Calculated properties

aluminum nitride, migration of the Hf interstitial, charge state +2 | CCSD(T) embedded in RPA+ (remark: this method missed its lab check) | E_mig (within the (0 0 1) plane): 2.31 eV